First-principles data

Compound & Space group & Case & Theory & Remark & Computed minimum direct energy gap [eV] & experiment \\
\hline
InAl2As3 & P3m1 & - & DFT-HSE06 & - & 1.701 & - \\
trigonal La$_{2}$Te$_{2}$S & P-3m1, #164 & - & HSE06@PBE & - & 2.378 & - \\
rutile SnO2 & P42/mnm & +1.5% biaxial strain in the (001) plane & DFT-PBE & - & 0.526 & unstrained SnO2 (tetragonal, P42/mnm): band gap = 3.6 eV \\
CaZn2As2 & P-3m1 & at 4 GPa & DFT-r2SCAN & - & 1.012 & - \\
marcasite-type FeSe$_{2}$ & Pnnm, #58 & - & TASK & - & 1.321 & - \\
orthorhombic LaGaO$_{3}$ & Imma, #74 & +1.5% [001] uniaxial strain, lateral dimensions fixed & DFT-PBE & - & 3.122 & unstrained LaGaO3 (orthorhombic perovskite, Pnma): band gap = 4.4 eV \\
chalcopyrite AgInTe$_{2}$ & - & - & DFT-PBEsol & doubtful: the gap is so narrow that the bands may be crossed or inverted & 0.077 & smallest direct gap = 1.12 eV (300 K, absorption) \\
CO2 & P3221 & - & HSE06@PBE & - & 8.769 & - \\
rock-salt KCl & Fm-3m, #225 & under 8 GPa & GW (G₀W₀@PBE) & - & 8.874 & KCl (rock-salt, Fm-3m) at ambient pressure: band gap = 8.5 eV (approximate) \\
tetragonal CsBr$_{2}$F & P4/mmm, #123 & +3% biaxial strain parallel to (001), zero out-of-plane strain & HSE06@PBE & - & 3.201 & - \\
monoclinic Ta$_{3}$VO$_{10}$ & Pm, #6 & - & DFT-PBE & - & 1.696 & - \\
CuGaW2O8 & C2/c & on the lattice of CuInW2O8 & DFT-PBE & - & 0.760 & - \\